DFT results

* delta-Y2S3 (space group P21/m), on the r2SCAN structure: DD-RSH-CAM with spin-orbit coupling calculated band gap 2.8 eV [expt.: band gap 2.58 eV (monoclinic)]
* Na1 Rb2 (space group P6₃/mmc), (11-20) slab: r2SCAN+rVV10 (remark: perhaps lowered by a distortion) γ_surf 0.1 J m-2
* Ca1 F4 Na2 (space group I4₁/amd): r2SCAN meta-GGA electron mass m* in the basal (ab) plane 0.59 m0, effective electron mass in the c direction 0.56 m0
* Co4 Ga3 Ge1 (space group P4/mmm), (110) slab, 6.0 Å film: DFT-LDA magnetic moment 0.0 μB/atom
* ZrTiPdIn (space group P4mm), (110) surface, 10.6 Å film: DFT (PBEsol) WF 4.1 eV
* largely disordered Lu₃Ru gate electrode on a-HfO₂, with 7 interfacial O atoms per nm²: r2SCAN meta-GGA (remark: a learned potential made the glass) Φm of the separated electrode 3.337 eV
* Pd4 Ru2 Sc3 Zr3 (space group I4/mmm), -1.6% biaxial strain in the (110) plane: r2SCAN meta-GGA lowest optical-branch frequency at the BZ center (negative for an imaginary mode) 66.23 cm^-1
* Ca1 O11 Ti5 (space group Pnma): r2SCAN meta-GGA bulk modulus B 178 GPa
* Be1 Cu2 Ge1 Te4 (space group I-42m), (111) slab: r2SCAN+rVV10 γ_surf 0.5 J m-2
* Na₄GeO₄ (sodium orthogermanate) (space group P-1): r2SCAN meta-GGA pressure derivative of the band gap 63.0 meV/GPa, calculated volume deformation potential of the band gap aV -3.77 eV, calculated volume deformation potential of the minimum direct band gap -3.85 eV, bulk modulus B 59.9 GPa
* orthorhombic silicon diarsenide (space group Pbam), substitutional Sn impurity at the As site (SnAs), site 4h at 0.1 0.61 0.5: r2SCAN+rVV10 with HSE06 band edges (0/-) level relative to the valence band maximum 0.54 eV, (0/-) level's depth below the conduction band minimum 0.96 eV
* GdGaO₃ (gadolinium orthogallate) (space group R-3c): r2SCAN meta-GGA magnetic moment 0.0 μB/atom
* C₇H₅N (phenyl cyanide) (space group C2/c): HSE06 hybrid DFT calculated lowest direct bandgap 4.46 eV, calculated band gap in the presence of spin-orbit coupling 4.29 eV
* Cu1 Mg3 Pt2 Y3 (space group P-62m): r2SCAN meta-GGA heat of formation -0.7 eV atom⁻¹
* ZnCr2O4 (space group Fd-3m): PBEsol, quasi-harmonic to first order average linear thermal expansion coefficient at 300 K (PBEsol) 4.2 ×10⁻⁶ K⁻¹, average linear thermal expansion coefficient from 300 to 1000 K calculated with PBEsol 5.8 ×10⁻⁶ K⁻¹, Grüneisen γ (PBEsol, 300 K) 0.80, PBEsol thermal pressure coefficient at 300 K 2.42 MPa/K [expt.: linear thermal expansion coefficient 7.1 10⁻⁶/K (spinel, mean value)]
* AlSb (space group F-43m): r2SCAN and r2SCAN+rVV10 (remark: signs depend on the cell's orientation) clamped-ion electro-optic coefficient r41 -2.45 pm/V
* Mg1 O6 Ti2 Zn1 (space group C2/c): HSE06 hybrid DFT calculated lowest direct bandgap 5.16 eV, calculated band gap in the presence of spin-orbit coupling 5.06 eV
* N2 Sb1 Sc3 (space group P6₃/mmc): r2SCAN meta-GGA mean Sc Bader volume 10.0 Å^3, mean Sb Bader volume 29.5 Å^3, mean N Bader volume 15.0 Å^3
* B6 Mg2 Nb1 (space group P6/mmm): r2SCAN meta-GGA reflectivity for light of wavelength 450 nm 42 %, reflectivity for light of wavelength 550 nm 42 %, reflectivity for light of wavelength 633 nm 42 %, reflectivity for light of wavelength 650 nm 42 %
* Al1 Ca1 Na1 O7 Si2 (space group Cmm2): r2SCAN meta-GGA E_above_hull 5 meV atom⁻¹, atomization energy per atom 6.09 eV atom⁻¹, density 2.92 g cm⁻³ [expt.: Al1 Ca1 Na1 O7 Si2 (melilite, P-421m): density 2.91 g/cm³ (X-ray density)]
* Nb1 S4 (space group C2/c): GW (G0W0 from r2SCAN) calculated band gap 1.9 eV
* a-Hf₀.₆Sc₀.₄O₁.₈ on a Si substrate: dielectric-dependent PBE0 (remark: a learned potential made the glass; this method failed its lab check) calculated insulator band gap 6.074 eV
* chalcopyrite magnesium silicon arsenide: r2SCAN meta-GGA λ (r2SCAN, 0.05 holes/atom) 0.54, r2SCAN logarithmically averaged phonon energy ħω_log at a doping of 0.05 holes per atom 18.2 meV, superconducting Tc from an anisotropic r2SCAN calculation at a hole concentration of 0.05 per atom 3.1 K, r2SCAN Tc for p-type doping of 0.05 holes per atom 2.9 K
* Mg1 Mn1 Te2 (space group P-4m2): r2SCAN+rVV10 maximum magnetic moment on an individual atom 4.36 μ_B, magnetic polarization J 0.00 T, energy by which FM order is favored over the best competing order -59 meV per magnetic atom
* amorphous gallium-tellurium-selenium (12 at.% Ga, 14 at.% Te and 74 at.% Se): r2SCAN+rVV10 (remark: a learned potential made the glass; this method failed its lab check; its conductivities tend to be low) AF thermal conductivity at 100 K 0.135 W/(m·K), AF thermal conductivity at 150 K 0.141 W/(m·K), AF thermal conductivity at 200 K 0.144 W/(m·K), AF thermal conductivity at 250 K 0.145 W/(m·K), AF thermal conductivity at 400 K 0.146 W/(m·K), AF thermal conductivity at 500 K 0.147 W/(m·K)
* Ag1 Ga1 Zn2 (space group Imm2): r2SCAN meta-GGA Ag 4d contribution to N(EF) in states per eV per Ag atom 0.063, Zn 3d contribution to N(EF) in states per eV per Zn atom 0.009, Ga 4s contribution to N(EF) in states per eV per Ga atom 0.15, Ga 4p contribution to N(EF) in states per eV per Ga atom 0.28
* As1 Rh1 Se1 (space group P2₁3): r2SCAN meta-GGA Rh root mean square displacement (1D RMSD) at 298 K 0.055 Å, As root mean square displacement (1D RMSD) at 298 K 0.060 Å, Se root mean square displacement (1D RMSD) at 298 K 0.060 Å
* Fe1 Ir1 O6 Sc1 (space group P-31c): r2SCAN+U Fe-projected ⟨ωph⟩ 195 cm^-1, Sc-projected ⟨ωph⟩ 264 cm^-1, Ir-projected ⟨ωph⟩ 196 cm^-1, O-projected ⟨ωph⟩ 449 cm^-1
* C2 N3 Ti8 (space group C2/m): LAK N(E) within ~0.4 eV of EF 0.501 states/eV per atom
* Eu2 I2 O1 (space group Ibam): HSE06 hybrid DFT calculated lowest direct bandgap 1.60 eV
* Al2 Li3 (space group R-3m): r2SCAN meta-GGA ωp 5.3 eV, rms Fermi velocity √⟨v_F²⟩ 0.98 ×10⁶ m/s, electron–phonon coupling-weighted log-average phonon energy ħω_log 25 meV, Allen–Dynes root-mean-square phonon frequency ω2 31 meV, electron-phonon coupling constant λ times mean square phonon energy 260 meV², λ-weighted median phonon energy 25 meV
* amorphous HfSiO4, Ba on Hf's site, mean over sites: HSE06 hybrid DFT (remark: this method missed its lab check; a learned potential made the glass; only 1 of 6 sites gave a value) vertical level position in the gap measured from EV, charge change -1 to 0 0.36 eV, vertical charge transition level below the CBM, charge -1 to 0 5.52 eV